BaAg(SO₄)₂ (C2/m) | HISS | calculated band gap by HISS: 3.18 eV | calculated excess of the least direct gap over the band gap by HISS: 0.03 eV